Simulation summary

## Cd6S5Se (space group P-3m1)
r2SCAN results
atomic volume: 20.7 Å³/atom

## In<sub>7</sub>AlP<sub>4</sub>As<sub>4</sub> (space group #35), neutral P on the As site (next to 4 In), 32-atom cell, chemical potentials of the pure elements
r2SCAN+D3(BJ)-ATM results
E<sub>form</sub>: -0.01 eV

## BaIrIn (space group #14)
r2SCAN results
average interband ε₂ between 800 and 2500 nm: 26

## Sr<sub>3</sub>Ga<sub>2</sub>As<sub>4</sub> (space group #12), uniaxial strain ε = +0.5% along [010]
r2SCAN results
atomic volume: 27.6 Å³/atom

## K<sub>4</sub>AuBrCl<sub>2</sub> (space group #10)
r2SCAN+rVV10 results
calculated lowest direct bandgap: 3.49 eV
calculated band-gap energy (incl. SOC): 3.37 eV

## CaNi<sub>2</sub>RuO<sub>6</sub> (space group #146)
r2SCAN+U results
energy above the convex hull: 77 meV per atom
crystallographic density D<sub>x</sub>: 5.41 g/cm^3

## La<sub>3</sub>In<sub>2</sub>Al<sub>2</sub> (space group #12)
r2SCAN results
nearest-neighbour spacing d(Al–Al): 2.58 Å
d<sub>NN</sub>(In–Al): 2.75 Å
d<sub>NN</sub>(La–Al): 3.27 Å

## tetragonal ZrSiSe(001) on a rhombohedral Bi<sub>2</sub>Se<sub>3</sub>(0001) substrate
r2SCAN+rVV10 results
remark: this method failed a lab check: work of separation
work of separation W<sub>sep</sub>: 0.31 J m⁻²

## In<sub>2</sub>Al<sub>5</sub>Sb<sub>7</sub> (space group #119)
r2SCAN+D4 results
calculated E<sub>g</sub> (direct): 1.267 eV

## ZrFeZn2 (space group Cmcm)
r2SCAN results
net spin moment: 0.00 μB/atom

## Ni<sub>2</sub>MnAl (space group #139)
r2SCAN results
ε<sub>2</sub>^inter(3 eV): 8.7
ε<sub>2</sub>^inter(5 eV): 6.9

## ordered Ba<sub>0.75</sub>Ca<sub>0.25</sub>Au (space group #123)
r2SCAN results
ρλ along the worst axis: 17.1 ×10⁻¹⁶ Ω m²

## Zr<sub>3</sub>Ru (space group #123)
r2SCAN results
ε<sub>2</sub>^inter(3 eV): 17
ε<sub>2</sub>^inter(5 eV): 10

## Pb<sub>2</sub>MnSnCl<sub>8</sub> (space group #10)
r2SCAN+U+rVV10 results
Mn spin moment magnitude (with SOC): 4.50 μB

## CuAu-ordered In<sub>0.5</sub>Al<sub>0.5</sub>As (space group #115)
r2SCAN+rVV10 results
percentage lattice strain Δa/a at 1% volume dilatation: 0.33
percent change in lattice parameter c per 1% change in volume: 0.34

## K<sub>3</sub>BiTe<sub>3</sub> (space group #198)
r2SCAN+rVV10 results
mean force-constant self-term for K: 27 N/m
mean force-constant self-term for Bi: 102 N/m
mean force-constant self-term for Te: 58 N/m